Calculated properties

Compound & Space group & Case & Theory & Median phonon mean free path for heat conduction [nm] & Median phonon group velocity (heat-carrying modes) [km s⁻¹] & Median phonon scattering time for heat-carrying modes [ps] \\
\hline
8H hexagonal BaMnO$_{3}$ & - & T/K = 300 & r²SCAN+U & 17 & 2.7 & 7.2 \\
Ba2CaMgAl2F14 & C2/c & at 300 K & DFT (r2SCAN) & 14 & 2.3 & 5.1 \\
Cs$_{2}$PtC$_{2}$ & P$\bar{3}$m1, No. 164 & T/K = 300 & DFT (r2SCAN) & 18 & 5.8 & 3.3 \\
BiMgCo$_{3}$O$_{8}$ & R$\bar{3}$m, No. 166 & T/K = 600 & r²SCAN+U & 23 & 3.4 & 7.4 \\
NiAs-type ScTe & P6$_{3}$/mmc, No. 194 & T/K = 300 & r²SCAN+rVV10 & 41 & 2.5 & 15 \\
Y$_{4}$O$_{4}$S$_{3}$ & Amm2, No. 38 & T/K = 600 & DFT (r2SCAN) & 9.0 & 3.1 & 3.0 \\
Ba$_{2}$TmInSe$_{5}$ & Cmc2$_{1}$, No. 36 & T/K = 300 & r²SCAN+rVV10 & 24 & 1.6 & 14 \\
KYCu$_{2}$O$_{4}$ & P4/mmm, No. 123 & T/K = 300 & DFT (r2SCAN) & 20 & 3.6 & 6.2 \\
CsIn$_{7}$S$_{9}$ & Pmmn, No. 59 & T/K = 300 & r²SCAN+rVV10 & 8.9 & 1.4 & 7.3 \\
full-Heusler Fe$_{2}$NbAl & Fm$\bar{3}$m, No. 225 & T/K = 300 & DFT (r2SCAN) & 66 & 3.7 & 20 \\
CaY$_{2}$S$_{4}$ & Pnma, No. 62 & T/K = 300 & DFT (r2SCAN) & 28 & 2.8 & 8.5 \\
MgVO(AsO$_{4}$) & P2$_{1}$2$_{1}$2$_{1}$, No. 19 & T/K = 600 & DFT (r2SCAN) & 1.3 & 2.0 & 0.73 \\
SrBiMnFeO6 & R3 & at 300 K & r²SCAN+U & 49 & 3.1 & 12 \\
Nb2Co2AlSb & I-42d & at 600 K & DFT (r2SCAN) & 31 & 3.3 & 8.1 \\
BaAu2SnS4 & C2221 & at 600 K & r²SCAN+rVV10 & 13 & 1.4 & 7.5 \\
CuMgO₂ & I4₁/amd & calculated at 300 K & DFT (r2SCAN) & 130 & 4.0 & 25 \\